crystal, space group, functional, volume of the unit cell [Å³], number of formula units Z
tetragonal AuCu2Sn, I-4m2, PET-OMat-S (machine-learned potential), 129.7, 2
tetragonal Na2MnF4, I4/mmm, PET-OMat-S (machine-learned potential), 211.1, 2